Calculated properties

Rb2H(OH) [Cm], gap: HSE06, wavelength: 589, thickness: 500
functional: r2SCAN+rVV10 with independent particles and HSE06's gap, at long wavelengths
long-wave refractive index by independent particles: 1.62
long-wave birefringence by independent particles: 0.036

NaLi2H3 [Immm], gap: HSE06, wavelength: 589, thickness: 500
functional: r2SCAN with independent particles and HSE06's gap, at long wavelengths
long-wave refractive index by independent particles: 1.76
long-wave birefringence by independent particles: 0.031

monoclinic Li4ZrTiO6 [C2, #5], gap: G0W0, wavelength: 589, thickness: 500
functional: r2SCAN with independent particles and G0W0's gap, at long wavelengths
long-wave refractive index by independent particles: 1.96
long-wave birefringence by independent particles: 0.077

tetragonal Cs3AsO4 [I-42m, #121], gap: HSE06, wavelength: 589, thickness: 500
functional: r2SCAN with independent particles and HSE06's gap, at long wavelengths
long-wave refractive index by independent particles: 1.66
long-wave birefringence by independent particles: 0.003